DFT results

U4Ir4TlIn (P4/m) by PBEsol (remark: another spin order may be lower) → total spin moment 2.40 μB per formula unit
(O₂)Al₂F₇ (P1̄, triclinic) by r2SCAN+rVV10 (remark: the magnetic order is undecided) → magnetic moment per formula unit 0.00 μB
CaAuAs (calcium gold arsenide) (P6₃/mmc, hexagonal) by r2SCAN → magnetic moment 0.00 μB/formula unit
L21 Co₂FeIn by WC → total magnetic moment 5.08 μB/formula unit